1. Ir1 Ta7 [#139]: r2SCAN+rVV10 mean atomic volume 17.2 Å³/atom
2. Cu3 Ni2 Pt1 [#187]: GGA-PBEsol mean atomic volume 11.9 Å³/atom